Calculated properties

Formula	Symmetry	Case	Theory	Remark	Result
chromium vanadium oxide CrVO₄	Imma	-	r2SCAN+U	-	mh* (∥ a) 1.6 m0; hole effective mass along the c axis 1.6 m0; effective hole mass parallel to b 1.8 m0
mercury beryllium sulfide HgBeS₂	Pna2₁	sulfur-site chlorine, site 4a: 0.11 0.16 0.6	HSE06	further charges may be stable	(+1/−1) thermodynamic transition level above the valence band edge 2.47 eV; (+1/−1) thermodynamic transition level below the conduction band edge 0.11 eV
IrZn6	Cmmm	-	r2SCAN	-	number of 5d electrons per iridium atom in filled states 8.6; band center ε_5d − EF of occupied Ir states -2.80 eV; number of 3d electrons per zinc atom in filled states 10; band center ε_3d − EF of occupied Zn states -7.59 eV
Mn₄Co₅Ga intermetallic	P4/mmm	-	r2SCAN	-	logarithmic volume derivative of the magnetic moment 0.43; bulk modulus 190 GPa
indium gallium nitride InGa₂N₃	Cmc2₁	electrons	HSE06+SOC	-	Seebeck coefficient α for a doping density of 1e+18/cm³ at 300 K -265 uV/K; Seebeck coefficient α for a doping density of 1e+19/cm³ at 300 K -101 uV/K; Seebeck coefficient α for a doping density of 1e+20/cm³ at 300 K -26 uV/K
MgHF	Ima2	-	HSE06	-	calculated energy gap 6.24 eV
lutetium hafnium oxide Lu₂Hf₂O₇	C2/m	-	HSE06	-	E_f -3.60 eV atom⁻¹
Cu₂CoSiO₅	C2/m	double counting: fixed, bands: pbesol, kelvin: 600	PBEsol+DMFT at 600 K with a fixed double counting, paramagnetic	-	energy gap from paramagnetic DMFT 2.12 eV; maximum single-axis long-lived local moment of the paramagnetic phase from DMFT 2.83 μ_B; largest unscreened (instantaneous) local moment along one axis within DMFT 2.86 μ_B
RhPSe	P2₁/c	-	r2SCAN	-	elastic modulus c44 80.4 GPa; elastic modulus c55 60.4 GPa; elastic modulus c66 88.6 GPa; elastic modulus c15 12.5 GPa; elastic modulus c25 -1.9 GPa; elastic modulus c35 -14.7 GPa
DyCu₄Au intermetallic	F-43m	(100) surface plane, Dy-terminated, with 2 Cu beneath	r2SCAN	-	electron work function 2.76 eV
zinc ruthenium telluride Zn₃Ru₈Te₁₉	Pmn2₁	-	r2SCAN	-	net magnetic moment μ 0.00 Bohr magnetons per atom
gamma-brass Pt₂Zn₁₁	-	-	r2SCAN	-	Pt 5d PDOS at EF (states/eV/Pt atom) 0.048; Zn 3d PDOS at EF (states/eV/Zn atom) 0.003